First-principles data

Calculations on Ni6SiS2 in I4mm, tetragonal with r²SCAN+rVV10 yield a formation energy of -0.43 eV atom⁻¹.
With PET-MAD-S 1.6 (machine-learned potential), we obtain for CdHgZn6Se8 in P3m1, trigonal a lowest q = 0 optical phonon frequency ν_opt (minus sign if imaginary) of 17.47 cm⁻¹, an average lattice thermal conductivity at 300 K of 2.706 W/(m K), a κL (⊥ c, 300 K) of 3.561 W/(m K), a c-axis lattice thermal conductivity at 300 K of 0.996 W/(m K) and a κl,avg (300 K, no isotope scattering) of 2.841 W/(m K).
Calculations on SnC2O4 in C2/c with r²SCAN+rVV10 shifted to the HSE06 gap yield a photon energy at which the direct absorption coefficient reaches 1 μm⁻¹ of 3.84 eV, a theoretical absorption onset energy minus bandgap of 0.02 eV, a linear absorption coefficient (direct transitions, 589 nm) of 0.00 per μm and a maximum theoretical PV efficiency for a 0.5-micrometer-thick absorber (direct absorption only) of 0.2 %.
Calculations on MoZn4Cd2 in I4/mmm, tetragonal with HSE06 (remark: without LO-TO splitting) yield an ω_max(Γ) of 223 cm⁻¹.